Calculated properties

When silicon(IV) oxide in Cc, No. 9 is calculated with DFT (PBEsol), the magnetic moment is 0.0 μB per atom.